First-principles data

| crystal | space group | theory | occupation n_4p per Br atom | VBM-referenced center of mass of the occupied Br 4p partial DOS [eV] |
|---|---|---|---|---|
| LiTl2LuBr6 | P2_1/c | r2SCAN+rVV10 | 5.4 | -1.70 |